Calculated properties

We ran r2SCAN on AuPd6V in P4/mmm and found that its ΔHf is -0.20 eV/atom.